Calculated properties

* (011) orthorhombic AgCdInS3 surface [C2221]: r2SCAN surface IP 6.09 eV
* InGa3Se3S, neutral Ga-on-In antisite in a sheet, 32-atom cell: PBEsol electron affinity (EA) 4.05 eV
* hexagonal BaSn5 [P6/mmm]: HSE06, corrected for spin-orbit coupling ΔEf -0.28 eV atom⁻¹
* tetragonal AgGa2AsSe2 [I-4m2]: LDA C44 31.99 GPa, VRH Poisson's ratio 0.333, isotropic aggregate VP 4.235 km s⁻¹, aggregate shear-wave velocity VS 2.121 km s⁻¹, Debye temperature ΘD from the average sound velocity 248.5 K